Computed values

According to PBEsol, RhCo5 (C2/m) has a unit cell volume of 132.6 Å³, a number of formula units Z of 2 and a volume per atom of 11.05 Å³. According to MS1, B2Al2NAs2P (P1) has a unit cell volume (Z = 1) of 114.1 Å³ and a volume per atom of 14.26 Å³. According to r2SCAN, Fe2Co2B (Amm2) has a unit cell volume (Z = 4) of 202.0 Å³ and a volume per atom of 10.10 Å³. According to r2SCAN, Cu2SnSeS2 (Cc) has a unit cell volume (24 atoms) of 504.0 Å³ and a volume per atom of 21.00 Å³. At the r2SCAN level, AgPbTeF (P4/nmm) shows a unit cell volume (Z = 2) of 181.2 Å³. According to PBE, RbVF6 (Fm-3m) has a unit cell volume of 807.0 Å³ and a number of atoms in the cell of 32. According to EAM (force field), CoAg3 (Pmm2) has a unit cell volume of 62.89 Å³ and a number of atoms in the cell of 4. At the MACE-MPA-0 (machine-learned potential) level, PbOsF6 (R-3) shows a unit cell volume (hexagonal axes) of 429.0 Å³ and a number of formula units Z of 3. According to vdW-DF, SrMg5P4 (P-3m1) has a unit cell volume (10 atoms) of 223.2 Å³. According to PET-OMat-S (machine-learned potential), C15 CaAl2 (Fd-3m) has a unit cell volume of 515.3 Å³, a number of formula units Z of 8 and a volume per atom of 21.47 Å³. According to r²SCAN+rVV10, Pb4I3Br5 (P3m1) has a unit cell volume (12 atoms) of 452.5 Å³. At the PBEsol level, Mg3ZnO4 (P4/mmm) shows a unit cell volume of 75.63 Å³ and a number of formula units Z of 1.